When trigonal Al35IrN36 (P3m1, no. 156) is calculated with r2SCAN, the net magnetization is 0.0 μB per atom.
When monoclinic ordered K1.5Na0.5CeS3 (C2/m, no. 12) is calculated with r2SCAN+rVV10, the average Bader charge of K is 0.81 e, the average Bader charge of Na is 0.86 e, the average Bader charge of Ce is 1.98 e and the average Bader charge of S is -1.21 e.
We ran r2SCAN+rVV10 on monoclinic RhTe2S6 (C2/m, no. 12) and found that its 4d-projected local density of states at the Fermi level per eV per rhodium atom is 0.18, its 5s-projected local density of states at the Fermi level per eV per tellurium atom is 0.080, its 5p-projected local density of states at the Fermi level per eV per tellurium atom is 0.030 and its 3p-projected local density of states at the Fermi level per eV per sulfur atom is 0.17.
We ran r2SCAN on rhombohedral ZrTi2Ni9 (R-3m, no. 166) and found that its Zr phonon band center is 191 cm^-1, its Ti phonon band center is 218 cm^-1 and its Ni phonon band center is 203 cm^-1.
We ran r2SCAN on tetragonal LaYMgZn (P4mm, no. 99) and found that its DOS(EF) is 0.93 per eV per atom.
In the lab, FeBO3 (R-3c) shows an ordered moment of 4.7 μB (for Fe, 77 K). We ran r2SCAN+U on monoclinic iron borate (P21/c, no. 14) and found that its largest sphere-integrated spin magnetisation is 3.86 μB and its stabilization energy of the best altermagnetic state over the best competing magnetic state is -1.5 meV per magnetic atom.
We ran r2SCAN+rVV10 on Tl2Y2UTe6 (C2/m) and found that its electron effective mass along a is 2.9 m₀ and its electron m* (∥ b) is 3.5 m₀.
When monoclinic Rb2Pu3RuO12 (P2, no. 3) is calculated with r2SCAN, the electron effective mass for density of states calculations is 3.5 m₀, the effective conduction band density of states (300 K) is 1.6e+20 cm^-3, the separation between the lowest conduction band and the next one of the same spin is 0.00 eV, the exchange splitting between the conduction band minima of the two spin channels is 0.11 eV, the hole mass is 5.3 m₀ and the hole DOS mass mdh is 4.3 m₀.
When rhombohedral VTi2Se6 (R-3, no. 148) (constrained to the SnTi2Se6 lattice) is calculated with HSE06+D3(BJ), the theoretical Eg is 0.0 eV.
When low-temperature phase manganese bismuth is calculated with PBEsol, the current-weighted electron mean free path at 300 K is 10 nm and the current polarization (j_maj − j_min)/(j_maj + j_min) is 58 %.
We ran r2SCAN on tetragonal Cu4MnSe4 (I-42m, no. 121) and found that its volume per atom is 19 Å³ per atom.
When Fm-3m KI(100) on P-3m1 Tm2O2S(0001) is calculated with r2SCAN+rVV10 with HSE06 band edges (remark: 4f levels left out), the valence band offset Ev(film) − Ev(substrate) is -0.251 eV and the conduction band offset Ec(film) − Ec(substrate) is 0.328 eV.